Computed values

compound  space group  theory  result
TbNi3Ga2  P6/mmm  r2SCAN  energy above hull 11 meV/atom; states at Fermi level 0.47 per eV per atom; unenhanced Sommerfeld coefficient 6.66 mJ/(mol K²); density 8.95 g/cm³
BaAu2In  Pnma  r2SCAN  energy above hull 42 meV/atom; cohesive energy 3.50 eV/atom; states at Fermi level 0.30 per eV per atom; unenhanced Sommerfeld coefficient 2.80 mJ/(mol K²); density 9.98 g/cm³; formation energy with spin-orbit coupling -0.673 eV/atom
Pd12InBi3  P4/mmm  r2SCAN  energy above hull 11 meV/atom; cohesive energy 3.96 eV/atom; states at Fermi level 0.48 per eV per atom; unenhanced Sommerfeld coefficient 18.1 mJ/(mol K²); density 12.39 g/cm³; formation energy with spin-orbit coupling -0.262 eV/atom
SnTe3  P4/mmm  PBEsol  lowest optical phonon at the zone centre (negative if imaginary) 38.79 cm⁻¹; mean linear thermal expansion coefficient at 300 K 19.66 10⁻⁶/K; thermal expansion coefficient across the c axis at 300 K 13.71 10⁻⁶/K; thermal expansion coefficient along the c axis at 300 K 31.56 10⁻⁶/K; mean Grüneisen parameter at 300 K 2.273; heat capacity at constant pressure at 300 K 103.60 J/(mol K)
TiRuCoCu  Pmmm  PBEsol+DMFT  electronic heat capacity coefficient γ 24.196 mJ/(mol K²)
Ni13In9 with Zn substituted for 3 of the 13 Ni atoms  -  r2SCAN  volume change on forming from the elements -13.2 %; heat of formation -0.157 eV/atom; energy above competing phases 0.075 eV/atom
TaCoPd2  Amm2  r2SCAN  energy above hull 108 meV/atom; cohesive energy 5.47 eV/atom; states at Fermi level 0.51 per eV per atom; unenhanced Sommerfeld coefficient 4.76 mJ/(mol K²); density 13.13 g/cm³; formation energy with spin-orbit coupling -0.250 eV/atom
LaAg2Bi2  Cmcm  r2SCAN+rVV10  energy above hull 32 meV/atom; cohesive energy 3.66 eV/atom; states at Fermi level 0.26 per eV per atom; unenhanced Sommerfeld coefficient 3.10 mJ/(mol K²); density 9.93 g/cm³; formation energy with spin-orbit coupling -0.518 eV/atom
Sc3Mn4Ge4  Immm  r2SCAN  energy above hull 10 meV/atom; cohesive energy 4.27 eV/atom; states at Fermi level 0.71 per eV per atom; unenhanced Sommerfeld coefficient 18.5 mJ/(mol K²); density 5.71 g/cm³
GeTi3O8  P2/m  r2SCAN  lowest optical phonon at the zone centre (negative if imaginary) 107.0 cm⁻¹; mean linear thermal expansion coefficient at 300 K 7.423 10⁻⁶/K; mean Grüneisen parameter at 300 K 1.749; heat capacity at constant pressure at 300 K 221.2 J/(mol K); entropy at 298.15 K 194.2 J/(mol K)
CaHoCd4  P6/mmm  r2SCAN, harmonic  ratio of the lowest phonon gap's upper edge to its lower (1 if there is no gap) by r2SCAN 1; zero-point energy by r2SCAN 18.6 meV per atom; vibrational entropy at 298 K by r2SCAN 273.6 J/(mol K)
La4Pt3Au5  Pm  r2SCAN  energy above hull 1 meV/atom; cohesive energy 5.16 eV/atom; states at Fermi level 0.44 per eV per atom; unenhanced Sommerfeld coefficient 12.5 mJ/(mol K²); density 12.81 g/cm³; formation energy with spin-orbit coupling -0.980 eV/atom